Simulation summary

| Formula | Space group | Theory | Result |
|---|---|---|---|
| MgZn7O8 | P3m1 | r²SCAN | total magnetic moment 0.00 μB/formula unit |
| ScNiC2 | Amm2 | GGA-PBEsol | magnetic moment per formula unit 0.00 μB |